Mn4CoO8 (space group C2/m) by r2SCAN+U => phonon entropy at 50 K 9 J/(mol K), phonon entropy at 100 K 36 J/(mol K), phonon entropy at 200 K 117 J/(mol K), phonon entropy at 298 K 199 J/(mol K), phonon entropy at 600 K 387 J/(mol K), phonon entropy at 1000 K 545 J/(mol K)
FeMnS2 (space group P-4m2), (001) plane strained biaxially by -1.5%, remaining dimensions unchanged by PBEsol+DMFT (remark: not the ground state) => electronic specific heat coefficient 39.796 mJ/(mol K²)
RuTaP (space group Pnma) by r2SCAN meta-GGA => phonon entropy at 50 K 6.3 J/(mol K), phonon entropy at 100 K 24.3 J/(mol K), phonon entropy at 200 K 58.2 J/(mol K), phonon entropy at 298 K 83.4 J/(mol K), phonon entropy at 600 K 132.6 J/(mol K), phonon entropy at 1000 K 170.1 J/(mol K)
AgSb2Te4 (space group R-3m) by r2SCAN+rVV10 => energy above the convex hull 0.0 meV atom⁻¹, cohesion energy 2.80 eV per atom, total DOS at the Fermi energy 0.41 per eV per atom, bare electronic specific heat coefficient γ 6.72 mJ/(mol K²), theoretical density 6.84 g/cc, ΔH_f (incl. SOC) -0.106 eV per atom
MnSc2B6 (space group Pbam) by r2SCAN meta-GGA => energy above the convex hull 0.0 meV atom⁻¹, cohesion energy 6.18 eV per atom, total DOS at the Fermi energy 0.14 per eV per atom, bare electronic specific heat coefficient γ 2.88 mJ/(mol K²), theoretical density 4.24 g/cc
NiSrGe2 (space group Cmcm) by r2SCAN meta-GGA => phonon entropy at 50 K 14.0 J/(mol K), phonon entropy at 100 K 50.0 J/(mol K), phonon entropy at 200 K 106.4 J/(mol K), phonon entropy at 298 K 143.6 J/(mol K), phonon entropy at 600 K 211.6 J/(mol K), phonon entropy at 1000 K 262.0 J/(mol K)
Ba2YInTe5 (space group Cmc21) by r2SCAN+rVV10 => phonon entropy at 50 K 83.7 J/(mol K), phonon entropy at 100 K 196.2 J/(mol K), phonon entropy at 200 K 337.5 J/(mol K), phonon entropy at 298 K 423.9 J/(mol K), phonon entropy at 600 K 579.6 J/(mol K), phonon entropy at 1000 K 693.9 J/(mol K)
L12 Pd3Sn (space group Pm-3m), +1% biaxial strain in the (110) plane by PBEsol+DMFT => electronic specific heat coefficient 1.560 mJ/(mol K²)
Ti2Ag (space group I4/mmm), -1% uniaxial strain along [100] by PBEsol+DMFT => electronic specific heat coefficient 5.454 mJ/(mol K²)
Rh9CoV2 (space group P4/mmm) by r2SCAN meta-GGA => energy above the convex hull 20 meV atom⁻¹, cohesion energy 5.52 eV per atom, total DOS at the Fermi energy 0.72 per eV per atom, bare electronic specific heat coefficient γ 20.4 mJ/(mol K²), theoretical density 11.24 g/cc
Pa4AmO10 (space group R-3m) by r2SCAN meta-GGA => energy above the convex hull 21 meV atom⁻¹, cohesion energy 7.57 eV per atom, total DOS at the Fermi energy 0.50 per eV per atom, bare electronic specific heat coefficient γ 17.5 mJ/(mol K²), theoretical density 10.81 g/cc, ΔH_f (incl. SOC) -3.845 eV per atom
G-phase Al16Ni7Ti6 by r2SCAN meta-GGA => C_V,m at 50 K 78 J/(mol K), C_V,m at 100 K 287 J/(mol K), C_V,m at 200 K 539 J/(mol K), C_V,m at 298 K 629 J/(mol K), C_V,m at 600 K 699 J/(mol K), C_V,m at 1000 K 713 J/(mol K)